Computed values

Task: estimate the DFT-r2SCAN result for Tm2NiSn6 (Cmmm).
Answer: superconducting transition temperature for μ* = 0.10 without 4f moments 0.00 K and superconducting transition temperature for μ* = 0.16 without 4f moments 0.00 K